Computed values

Within r2SCAN+rVV10, Si$_{60}$N$_{40}$ glass (2.467 g/cm3) (remark: a learned potential made the glass) is found to have a Young's modulus of 159 GPa, an average CN of 3.52, an average bond length of 1.966 Å, a formation energy per atom of -0.588 eV/atom and a hydrostatic pressure P of -5.5 GPa.

Within r2SCAN+rVV10, Si$_{37}$B$_{35}$H$_{28}$ glass (2.081 g/cm3) (remark: a learned potential made the glass) is found to have a Young's modulus of 100.504 GPa, an average CN of 4.983, an average bond length of 2.022 Å, a formation energy per atom of 0.145 eV/atom and a hydrostatic pressure P of 2.959 GPa.

C$_{68}$H$_{32}$ glass (1.914 g/cm3) was studied in r2SCAN+rVV10 (remark: a learned potential made the glass), where its Young's modulus equals 149 GPa, its average CN equals 3.22, its average bond length equals 1.445 Å, its formation energy per atom equals 0.229 eV/atom and its hydrostatic pressure P equals 4.8 GPa.

Within r2SCAN+rVV10, C$_{51}$H$_{29}$Si$_{20}$ glass (2.230 g/cm3) (remark: a learned potential made the glass) is found to have a Young's modulus of 155 GPa, an average CN of 3.65, an average bond length of 1.760 Å, a formation energy per atom of 0.237 eV/atom and a hydrostatic pressure P of 3.8 GPa.

Within r2SCAN+rVV10, Si$_{62}$N$_{32}$H$_6$ glass (2.383 g/cm3) (remark: a learned potential made the glass) is found to have a Young's modulus of 138.921 GPa, an average CN of 3.627, an average bond length of 2.030 Å, a formation energy per atom of -0.436 eV/atom and a hydrostatic pressure P of -3.395 GPa.

Within r2SCAN+rVV10, C$_{79}$B$_{12}$H$_9$ glass (2.801 g/cm3) (remark: a learned potential made the glass) is found to have a Young's modulus of 522.066 GPa, an average CN of 3.651, an average bond length of 1.530 Å, a formation energy per atom of 0.474 eV/atom and a hydrostatic pressure P of 10.730 GPa.

Within r2SCAN+rVV10, amorphous C57H28Si15 at 2.351 g/cm³ (remark: a learned potential made the glass) is found to have a Young's modulus of 192.989 GPa, an average bond length of 1.690 Å, a formation energy per atom of 0.290 eV/atom and a hydrostatic pressure P of 7.266 GPa.